Calculated properties

According to r2SCAN+rVV10, LaYH2I4 in P-6m2 has an E above hull of 13 meV atom⁻¹, a crystal binding energy relative to isolated atoms of 3.82 eV/atom, a D_calc of 5.42 g/cm³ and a ΔE_f with SOC of -1.430 eV/atom. At the r2SCAN+rVV10 level, K3Y2PuS6 in C2/m shows an E above hull of 1 meV atom⁻¹, a crystal binding energy relative to isolated atoms of 4.93 eV/atom, a D_calc of 3.90 g/cm³ and a ΔE_f with SOC of -2.121 eV/atom. At the r2SCAN+rVV10 level, AgPbOBr in P4/nmm shows an E above hull of 86 meV atom⁻¹, a crystal binding energy relative to isolated atoms of 3.43 eV/atom, a D_calc of 6.46 g/cm³ and a ΔE_f with SOC of -0.716 eV/atom. According to r²SCAN, Na2S5 (sodium pentasulfide) in Pba2 has an E above hull of 0.0 meV atom⁻¹, a crystal binding energy relative to isolated atoms of 3.03 eV/atom and a D_calc of 2.14 g/cm³. Experimentally, Na2S5 (Pnma) has a density of 2.08 g/cm³. At the r²SCAN level, LiInRh4O8 in F-43m shows an E above hull of 5 meV atom⁻¹, a crystal binding energy relative to isolated atoms of 4.67 eV/atom and a D_calc of 6.79 g/cm³. At the r2SCAN+rVV10 level, Tl2TcBrCl6 in P1 shows an E above hull of 118 meV atom⁻¹, a crystal binding energy relative to isolated atoms of 3.07 eV/atom, a D_calc of 4.41 g/cm³ and a ΔE_f with SOC of -0.962 eV/atom. According to r2SCAN+rVV10, K3NpCl6 in R-3 has an E above hull of 64 meV atom⁻¹, a crystal binding energy relative to isolated atoms of 3.91 eV/atom, a D_calc of 2.80 g/cm³ and a ΔE_f with SOC of -2.331 eV/atom. According to r2SCAN+U, Cs4UGe8O20 in P2_1/c has an E above hull of 0.0 meV atom⁻¹ and a D_calc of 4.85 g/cm³. According to r²SCAN, Ac3CuAl2O9 in P-3m1 has an E above hull of 32 meV atom⁻¹, a crystal binding energy relative to isolated atoms of 6.27 eV/atom, a D_calc of 8.90 g/cm³ and a ΔE_f with SOC of -3.120 eV/atom. At the r2SCAN+rVV10 level, C17H12Cl4N2O4 in P-1 shows an E above hull of 285 meV atom⁻¹, a crystal binding energy relative to isolated atoms of 5.00 eV/atom and a D_calc of 1.67 g/cm³. At the r²SCAN level, Mg2CdZnS4 in I-42m shows an E above hull of 22 meV atom⁻¹, a crystal binding energy relative to isolated atoms of 3.49 eV/atom and a D_calc of 3.28 g/cm³. At the r²SCAN level, La2ThTaO6Cl3 in Pm shows an E above hull of 0.0 meV atom⁻¹, a crystal binding energy relative to isolated atoms of 6.77 eV/atom, a D_calc of 7.08 g/cm³ and a ΔE_f with SOC of -3.484 eV/atom. At the r2SCAN+rVV10 level, Fr4FeGa3S8 in P1 shows an E above hull of 24 meV atom⁻¹, a D_calc of 4.71 g/cm³ and a ΔE_f with SOC of -1.164 eV/atom. At the r2SCAN+rVV10 level, Tl2BaSnTe4 in I-42m shows an E above hull of 0.0 meV atom⁻¹, a crystal binding energy relative to isolated atoms of 3.32 eV/atom, a D_calc of 6.95 g/cm³ and a ΔE_f with SOC of -0.733 eV/atom. At the r2SCAN+rVV10 level, PuOCl4 in I4/m shows an E above hull of 191 meV atom⁻¹, a crystal binding energy relative to isolated atoms of 3.65 eV/atom and a D_calc of 4.36 g/cm³. According to r²SCAN, LaGdS3 in Pnma has an E above hull of 0.0 meV atom⁻¹, a crystal binding energy relative to isolated atoms of 5.81 eV/atom and a D_calc of 5.48 g/cm³. According to r2SCAN+U, CsPuF4 in Pnma has an E above hull of 13 meV atom⁻¹ and a D_calc of 7.12 g/cm³. At the r2SCAN+rVV10 level, C21H16O2S in P1 shows an E above hull of 179 meV atom⁻¹, a crystal binding energy relative to isolated atoms of 5.28 eV/atom and a D_calc of 1.41 g/cm³. According to r²SCAN, K3GdSb2O6 in P-3m1 has an E above hull of 0.0 meV atom⁻¹, a crystal binding energy relative to isolated atoms of 4.54 eV/atom, a D_calc of 4.46 g/cm³ and a ΔE_f with SOC of -2.144 eV/atom. According to r2SCAN+rVV10, FeTaTe2 in Cm has an E above hull of 98 meV atom⁻¹, a crystal binding energy relative to isolated atoms of 4.79 eV/atom, a D_calc of 8.40 g/cm³ and a ΔE_f with SOC of -0.214 eV/atom. According to r²SCAN, SrHo2O4 in Pnma (remark: 4f levels left out) has an E above hull of 0.0 meV atom⁻¹ and a D_calc of 7.95 g/cm³. At the r2SCAN+U level, CoPd3O6 in Cmmm shows an E above hull of 0.0 meV atom⁻¹ and a D_calc of 7.20 g/cm³. According to r²SCAN, Sr2V2O7 (strontium pyrovanadate) in C2/m has an E above hull of 26 meV atom⁻¹, a crystal binding energy relative to isolated atoms of 5.99 eV/atom and a D_calc of 3.57 g/cm³. At the r2SCAN+rVV10 level, (C8H14N2)Cl2 in P-1 shows an E above hull of 112 meV atom⁻¹, a crystal binding energy relative to isolated atoms of 4.39 eV/atom and a D_calc of 1.47 g/cm³. At the r2SCAN+rVV10 level, Ba2LaGaTe5 in P-1 shows an E above hull of 9 meV atom⁻¹, a crystal binding energy relative to isolated atoms of 4.28 eV/atom, a D_calc of 5.64 g/cm³ and a ΔE_f with SOC of -1.578 eV/atom. At the r2SCAN+rVV10 level, Fr2LiSbBr6 in Fm-3m shows an E above hull of 8 meV atom⁻¹, a D_calc of 5.19 g/cm³ and a ΔE_f with SOC of -1.464 eV/atom. At the r²SCAN level, Cu6SnWSe8 in F-43m shows an E above hull of 0.0 meV atom⁻¹, a crystal binding energy relative to isolated atoms of 3.80 eV/atom, a D_calc of 6.07 g/cm³ and a ΔE_f with SOC of -0.369 eV/atom. According to r2SCAN+rVV10, CuGaI2Br2 in P1 has an E above hull of 6 meV atom⁻¹, a crystal binding energy relative to isolated atoms of 2.77 eV/atom, a D_calc of 4.76 g/cm³ and a ΔE_f with SOC of -0.588 eV/atom. At the r²SCAN level, LiAgF4 in C2/m shows an E above hull of 10 meV atom⁻¹, a crystal binding energy relative to isolated atoms of 3.21 eV/atom and a D_calc of 4.32 g/cm³. At the r²SCAN level, In2Al4O9 in P-3c1 shows an E above hull of 79 meV atom⁻¹, a crystal binding energy relative to isolated atoms of 5.73 eV/atom and a D_calc of 5.42 g/cm³. At the r2SCAN+rVV10 level, Ba2TmPaS6 in P2_1/c (remark: 4f levels left out) shows an E above hull of 0.0 meV atom⁻¹ and a D_calc of 5.31 g/cm³. According to r2SCAN+rVV10, Ga2Se3 (gallium(III) selenide) in P6_122 has an E above hull of 34 meV atom⁻¹, a crystal binding energy relative to isolated atoms of 3.49 eV/atom and a D_calc of 5.04 g/cm³. Experimentally, Ga2Se3 (phase not stated) has a cohesive energy of 3.37 eV per atom (heats of formation).